{"compound": "LaMg2N4Nb", "space_group": "Pmn21", "method": "r²SCAN", "maximum phonon frequency [1/cm]": 823, "highest long-wavelength LO phonon frequency ωLO [1/cm]": 823, "average phonon wavenumber [1/cm]": 368, "TD derived from the average phonon frequency [K]": 707, "largest phonon band gap [1/cm]": 38, "zero-point vibrational energy [meV/atom]": 68.5}
{"compound": "Ag2O7P2", "space_group": "C2/c", "method": "r²SCAN", "maximum phonon frequency [1/cm]": 1169, "highest long-wavelength LO phonon frequency ωLO [1/cm]": 1169, "average phonon wavenumber [1/cm]": 454, "TD derived from the average phonon frequency [K]": 871, "largest phonon band gap [1/cm]": 140, "zero-point vibrational energy [meV/atom]": 84.5}
{"compound": "AgAl5Te8", "space_group": "P-42m", "method": "r2SCAN+rVV10", "maximum phonon frequency [1/cm]": 368, "highest long-wavelength LO phonon frequency ωLO [1/cm]": 368, "average phonon wavenumber [1/cm]": 163, "TD derived from the average phonon frequency [K]": 313, "largest phonon band gap [1/cm]": 93, "zero-point vibrational energy [meV/atom]": 30.3}
{"compound": "rock-salt magnesium selenide", "method": "r²SCAN", "maximum phonon frequency [1/cm]": 333, "highest long-wavelength LO phonon frequency ωLO [1/cm]": 314, "average phonon wavenumber [1/cm]": 167, "TD derived from the average phonon frequency [K]": 320, "largest phonon band gap [1/cm]": 0, "zero-point vibrational energy [meV/atom]": 31.0}
{"compound": "Pd2ZrO6", "space_group": "P-31m", "method": "r²SCAN", "maximum phonon frequency [1/cm]": 741, "average phonon wavenumber [1/cm]": 392, "TD derived from the average phonon frequency [K]": 752, "largest phonon band gap [1/cm]": 84, "zero-point vibrational energy [meV/atom]": 72.9, "isochoric specific heat capacity (298 K) [J g⁻¹ K⁻¹]": 0.411}
{"compound": "AlGaLi2Se4", "space_group": "I-4", "method": "r²SCAN", "maximum phonon frequency [1/cm]": 401, "highest long-wavelength LO phonon frequency ωLO [1/cm]": 401, "average phonon wavenumber [1/cm]": 212, "TD derived from the average phonon frequency [K]": 407, "largest phonon band gap [1/cm]": 54, "zero-point vibrational energy [meV/atom]": 39.4}
{"compound": "BaNiO8S2", "space_group": "C2/m", "method": "r2SCAN+U", "maximum phonon frequency [1/cm]": 1285, "highest long-wavelength LO phonon frequency ωLO [1/cm]": 1285, "average phonon wavenumber [1/cm]": 482, "TD derived from the average phonon frequency [K]": 925, "largest phonon band gap [1/cm]": 309, "zero-point vibrational energy [meV/atom]": 89.6}
{"compound": "L12 Cu3Pd", "method": "r²SCAN", "maximum phonon frequency [1/cm]": 257, "average phonon wavenumber [1/cm]": 162, "TD derived from the average phonon frequency [K]": 310, "largest phonon band gap [1/cm]": 0, "zero-point vibrational energy [meV/atom]": 30.1, "isochoric specific heat capacity (298 K) [J g⁻¹ K⁻¹]": 0.318, "observed": "Cu3Pd (disordered fcc (A1), Fm-3m): Debye temperature 323 K (calorimetric)"}
{"compound": "GaO3V", "space_group": "Cmcm", "method": "r2SCAN+U", "maximum phonon frequency [1/cm]": 766, "highest long-wavelength LO phonon frequency ωLO [1/cm]": 756, "average phonon wavenumber [1/cm]": 400, "TD derived from the average phonon frequency [K]": 768, "largest phonon band gap [1/cm]": 0, "zero-point vibrational energy [meV/atom]": 74.4}
{"compound": "AsCuGeS", "space_group": "R3m", "method": "r²SCAN", "remark": "may be too low, without LO-TO splitting", "maximum phonon frequency [1/cm]": 402}
{"compound": "La3Cu2CoO9", "space_group": "P-3m1", "method": "r2SCAN+U", "remark": "has imaginary modes; may be too low, without LO-TO splitting", "maximum phonon frequency [1/cm]": 643}
{"compound": "Ag2MnSnTe4", "space_group": "I-42m", "method": "r2SCAN+rVV10", "remark": "may be too low, without LO-TO splitting", "maximum phonon frequency [1/cm]": 201}
{"compound": "LaLi3Se6Y2", "space_group": "C2/m", "method": "r²SCAN", "maximum phonon frequency [1/cm]": 310, "highest long-wavelength LO phonon frequency ωLO [1/cm]": 309, "average phonon wavenumber [1/cm]": 139, "TD derived from the average phonon frequency [K]": 268, "largest phonon band gap [1/cm]": 0, "zero-point vibrational energy [meV/atom]": 25.9}
{"compound": "B1 yttrium nitride", "method": "r²SCAN", "maximum phonon frequency [1/cm]": 576, "highest long-wavelength LO phonon frequency ωLO [1/cm]": 553, "average phonon wavenumber [1/cm]": 296, "TD derived from the average phonon frequency [K]": 568, "largest phonon band gap [1/cm]": 0, "zero-point vibrational energy [meV/atom]": 55.0}
{"compound": "CaNbO7Si2", "space_group": "C2", "method": "r²SCAN", "maximum phonon frequency [1/cm]": 1087, "highest long-wavelength LO phonon frequency ωLO [1/cm]": 1087, "average phonon wavenumber [1/cm]": 461, "TD derived from the average phonon frequency [K]": 883, "largest phonon band gap [1/cm]": 116, "zero-point vibrational energy [meV/atom]": 85.6}
{"compound": "BaMgPSbSr", "space_group": "Cmc21", "method": "r2SCAN+rVV10", "maximum phonon frequency [1/cm]": 316, "highest long-wavelength LO phonon frequency ωLO [1/cm]": 316, "average phonon wavenumber [1/cm]": 146, "TD derived from the average phonon frequency [K]": 279, "largest phonon band gap [1/cm]": 7, "zero-point vibrational energy [meV/atom]": 27.1}
{"compound": "C14H14MnN2O5S2", "space_group": "C2/c", "method": "r2SCAN+rVV10", "maximum phonon frequency [1/cm]": 3546, "highest long-wavelength LO phonon frequency ωLO [1/cm]": 3546, "average phonon wavenumber [1/cm]": 1046, "TD derived from the average phonon frequency [K]": 2006, "largest phonon band gap [1/cm]": 1333, "zero-point vibrational energy [meV/atom]": 194.5}
{"compound": "Pt5SiTl", "space_group": "P4/mmm", "method": "r²SCAN", "maximum phonon frequency [1/cm]": 368, "average phonon wavenumber [1/cm]": 135, "TD derived from the average phonon frequency [K]": 259, "largest phonon band gap [1/cm]": 142, "zero-point vibrational energy [meV/atom]": 25.1, "isochoric specific heat capacity (298 K) [J g⁻¹ K⁻¹]": 0.138}
{"compound": "CaAu3Al7", "space_group": "R-3c", "method": "r²SCAN", "maximum phonon frequency [1/cm]": 355, "average phonon wavenumber [1/cm]": 198, "TD derived from the average phonon frequency [K]": 379, "largest phonon band gap [1/cm]": 15, "zero-point vibrational energy [meV/atom]": 36.7, "isochoric specific heat capacity (298 K) [J g⁻¹ K⁻¹]": 0.307}
{"compound": "Y3Co2Ge3", "space_group": "Cmcm", "method": "r²SCAN", "maximum phonon frequency [1/cm]": 267, "average phonon wavenumber [1/cm]": 158, "TD derived from the average phonon frequency [K]": 303, "largest phonon band gap [1/cm]": 0, "zero-point vibrational energy [meV/atom]": 29.4, "isochoric specific heat capacity (298 K) [J g⁻¹ K⁻¹]": 0.314}
{"compound": "BBrC3CsF9", "space_group": "P213", "method": "r²SCAN", "maximum phonon frequency [1/cm]": 1267, "highest long-wavelength LO phonon frequency ωLO [1/cm]": 1267, "average phonon wavenumber [1/cm]": 469, "TD derived from the average phonon frequency [K]": 899, "largest phonon band gap [1/cm]": 198, "zero-point vibrational energy [meV/atom]": 87.1}
{"compound": "IrO6SrTi", "space_group": "P312", "method": "r²SCAN", "maximum phonon frequency [1/cm]": 715, "average phonon wavenumber [1/cm]": 353, "TD derived from the average phonon frequency [K]": 677, "largest phonon band gap [1/cm]": 55, "zero-point vibrational energy [meV/atom]": 65.6, "isochoric specific heat capacity (298 K) [J g⁻¹ K⁻¹]": 0.404}
{"compound": "H6Na2Pt", "space_group": "Fm-3m", "method": "r²SCAN", "maximum phonon frequency [1/cm]": 2169, "average phonon wavenumber [1/cm]": 813, "TD derived from the average phonon frequency [K]": 1560, "largest phonon band gap [1/cm]": 857, "zero-point vibrational energy [meV/atom]": 151.2, "isochoric specific heat capacity (298 K) [J g⁻¹ K⁻¹]": 0.457}
{"compound": "rock-salt BaS", "space_group": "Fm-3m", "method": "r2SCAN+rVV10", "maximum phonon frequency [1/cm]": 258, "highest long-wavelength LO phonon frequency ωLO [1/cm]": 258, "average phonon wavenumber [1/cm]": 133, "TD derived from the average phonon frequency [K]": 256, "largest phonon band gap [1/cm]": 17, "zero-point vibrational energy [meV/atom]": 24.8, "observed": "zone-centre LO phonon 230 cm⁻¹ (NaCl type)"}